According to LDA, A15 Cr3Ir has a unit cell volume of 94.77 Å³ and a number of formula units Z of 2.
At the PET-OMat-S (machine-learned potential) level, Co4Ir2Ni3 (C2/m) shows a cell volume V of 210.9 Å³, a number of formula units Z of 2 and a volume per atom of 11.72 Å³.
At the PBEsol level, YGaCu2O4 (#44) shows a cell volume (Z = 4) of 415.8 Å³.
At the r2SCAN level, Ni5Nb3O12 (#146) shows a conventional cell volume (hexagonal axes, Z = 3) of 634.2 Å³.
At the HSE06+D3(BJ) level, 1T-TaS2 (P-3m1) shows a cell volume V (Z = 1) of 53.88 Å³.
At the r²SCAN+D3(BJ)-ATM level, ordered Hf0.5Zr0.25Ti0.25O2 (#35) shows a unit-cell volume (24 atoms) of 288.6 Å³.
According to GFN1-xTB (tight binding), Sn4CGe3 (P-4m2) has a unit-cell volume of 189.2 Å³ and a number of formula units Z of 1.
According to HSE06, Cd6TeS4Se (#8) has a volume of the unit cell of 660.2 Å³ and a number of formula units Z of 2.
At the r²SCAN+U level, K4VBr6 (#229) shows a conventional cell volume of 802.8 Å³ and a number of atoms in the cell of 22.
At the r2SCAN level, NiPd2Pt9 (#123) shows a unit cell volume (Z = 1) of 178.7 Å³.
At the MACE-MPA-0 (machine-learned potential) level, CoAg3Al3 (R3m) shows a cell volume (hexagonal axes, 21 atoms) of 332.8 Å³.
According to HSEsol, Mg8Hg3RuS12 (#1) has a unit cell volume (Z = 1) of 549.6 Å³.
At the MACE-MPA-0 (machine-learned potential) level, Pb4Zn2SnTe7 (#160) shows a conventional cell volume (hexagonal axes) of 1382 Å³ and a number of atoms in the cell of 42.
At the r²SCAN+rVV10 level, CsTlHg2Se4 (#23) shows a unit cell volume of 534.9 Å³ and a number of atoms in the cell of 16.
According to rev-vdW-DF2, ferberite (FeWO4) (#13) has a unit cell volume of 131.6 Å³, a number of formula units Z of 2 and a volume per atom of 10.97 Å³.
At the PBEsol+D3 level, matlockite-type BiOI shows a cell volume of 139.4 Å³ and a number of atoms in the cell of 6.
According to PBEsol, HfTaRu2O8 (#12) (remark: doubtful) has a unit cell volume (24 atoms) of 270.0 Å³ and a volume per atom of 11.25 Å³.
At the HISS level, Ti2PdNiZn2In2 (P-4m2) shows a cell volume V (Z = 1) of 124.7 Å³.
At the r2SCAN level, Cu6AlSi (#123) shows a cell volume V (Z = 1) of 94.64 Å³.
According to r²SCAN+rVV10, ScGaSb2 (#156) has a cell volume V (20 atoms) of 536.6 Å³ and a volume per atom of 26.83 Å³.
At the r2SCAN level, Sc6Sb5S (C2/m) shows a unit cell volume of 579.1 Å³ and a number of formula units Z of 2.
At the r2SCAN level, YBiTeO6 (#163) shows a unit cell volume (18 atoms) of 257.2 Å³.
At the r2SCAN level, Li6HfTi2N6 (#147) shows a unit-cell volume (15 atoms) of 138.9 Å³.
At the GFN1-xTB (tight binding) level, ordered Sn0.125Si0.375Ge0.5 (#25) shows a unit-cell volume (8 atoms) of 192.9 Å³.
At the r2SCAN level, CaMg(AsO4)F (#15) shows a volume of the conventional unit cell of 388.5 Å³, a number of atoms in the cell of 32 and a volume per atom of 12.14 Å³.
According to r2SCAN, NaInSnF6 (P312) has a cell volume (9 atoms) of 162.4 Å³.
At the MACE-MPA-0 (machine-learned potential) level, KLaZr2O6 (#38) shows a conventional cell volume of 294.8 Å³ and a number of formula units Z of 2.
At the PBEsol level, Ga5Al2As4P3 (R3m) shows a unit cell volume (hexagonal axes) of 908.4 Å³ and a number of formula units Z of 3.
At the PBE+D3(BJ) level, ordered W0.5Mo0.5S1.75Se0.25 (#8) shows a unit cell volume of 423.9 Å³, a number of atoms in the cell of 24 and a volume per atom of 17.66 Å³.
At the r2SCAN level, Al7P4As3 (R3m) shows a volume of the unit cell (hexagonal axes) of 903.9 Å³ and a number of atoms in the cell of 42.
At the SevenNet-l3i5 (machine-learned potential) level, Ca2Ag3Sn (#166) shows a unit cell volume (hexagonal axes, Z = 3) of 426.9 Å³.
At the SevenNet-0 (machine-learned potential) level, Rb2SrF2I2 (#139) shows a unit cell volume (14 atoms) of 475.3 Å³.